DFT results

crystal	space group	functional	ΔE_hull [meV/atom]	cohesive energy [eV per atom]	crystal density [g/cm3]	formation energy with SOC [eV per atom]
Cs4CuAuP2	C2/m	r²SCAN+rVV10	0.0	2.78	5.43	-0.509